Crystal  Symmetry  Theory  Result
ordered Cs0.5K0.5HCl2  I422, no. 97  HSE06  conventional cell volume (16 atoms) 452.7 Å³
ordered PdNiGe0.5Si1.5  Pm, no. 6  LDA  conventional cell volume (8 atoms) 106.3 Å³